r²SCAN run on K2Cu4S3 (potassium copper sulfide) [C2/m] finished: unit cell volume (Z = 4) = 675.7 Å³